Simulation summary

We ran DFT (r2SCAN) on La4Mg7Si6 (space group C2/m) and found that its E_above_hull is 8 meV atom⁻¹, its cohesive energy is 3.79 eV/atom, its DOS at EF is 0.35 per eV per atom, its unenhanced Sommerfeld coefficient γ is 13.9 mJ/(mol K²) and its volumetric mass density is 3.73 g/cm^3.
When Ba2AuAt (space group R-3m) is calculated with r²SCAN+rVV10, the E_above_hull is 0.0 meV atom⁻¹, the DOS at EF is 0.25 per eV per atom, the unenhanced Sommerfeld coefficient γ is 2.36 mJ/(mol K²), the volumetric mass density is 6.73 g/cm^3 and the formation energy with SOC is -1.063 eV/atom.